Simulation summary

DFT-HSE06 run on Rb2TlInH4 (Pmc21) finished: calculated VBM–CBM gap = 1.2 eV
DFT-r2SCAN run on CoLiP (P4/nmm) finished: formation enthalpy = -0.6 eV atom⁻¹
DFT-HSE06 run on lead hydroxide (Pb(OH)2) (Pna21) finished: calculated minimum vertical gap between the valence and conduction bands = 4.77 eV
DFT-PBEsol run on Sn2CuPd2Au (P-3m1) finished: lowest q = 0 optical phonon frequency ν_opt (minus sign if imaginary) = 25.71 cm⁻¹